Simulation summary

| compound | space group | system | functional | remark | result |
|---|---|---|---|---|---|
| Ti7Rh | No. 71 | (100)-oriented surface, 7.7 Å thin film | HSE06 | - | density of states within about 0.2 eV of the Fermi level 0.698 states/eV per atom |
| alpha-FeMoO4 | C2/m | - | r2SCAN+U | - | mean Bader charge (Fe) 1.58 e; mean Bader charge (Mo) 2.83 e; mean Bader charge (O) -1.10 e |
| Ca5Ag2In | No. 140 | - | r2SCAN | - | field gradient Vzz (Ag) -5.78 ×10²¹ V/m²; field gradient's asymmetry (Ag) 0.26; field gradient Vzz (In) 1.97 ×10²¹ V/m²; field gradient's asymmetry (In) 0.00; quadrupole coupling size (In) 36.8 MHz; highest NQR line (In) 6.13 MHz |
| PdCrO4 | No. 63 | - | r2SCAN | - | field gradient Vzz (Cr) 1.07 ×10²¹ V/m²; field gradient's asymmetry (Cr) 0.72; quadrupole coupling size (Cr) 3.89 MHz; highest NQR line (Cr) 2.11 MHz |
| In2Ge2O7 | No. 227 | Mg-for-In substitution (Mg_In) | r2SCAN with HSE06 band edges | further charges may be stable | zero phonon line (electron capture at charge 0) 2.14 eV; relaxation energy (electron capture at charge 0) 1.01 eV; mean phonon energy (electron capture at charge 0) 60 meV; lower bound on the Huang Rhys factor (electron capture at charge 0) 16.7; classical barrier to nonradiative capture (electron capture at charge 0) 0.32 eV; emission peak if radiative (electron capture at charge 0) 1.13 eV |
| NaTl3Be2Cl8 | No. 164 | - | r2SCAN+rVV10 | - | mean Bader basin volume (Na) 8.4 Å³; mean Bader basin volume (Tl) 31.0 Å³; mean Bader basin volume (Be) 1.8 Å³; mean Bader basin volume (Cl) 30.5 Å³ |
| LaCo3Ga2 | P6/mmm | (20-21) surface | r2SCAN | - | surface energy 1.38 J/m2 |
| C22H16F6N4O8S2U | No. 2 | - | r2SCAN+rVV10 | - | mean Bader basin volume (N) 13.2 Å³; mean Bader basin volume (H) 6.1 Å³; mean Bader basin volume (U) 15.2 Å³; mean Bader basin volume (C) 9.6 Å³; mean Bader basin volume (O) 17.0 Å³; mean Bader basin volume (S) 4.8 Å³ |